- Mg3CdZn2O6 (P3m1): PBEsol heat of formation -1.96 eV atom⁻¹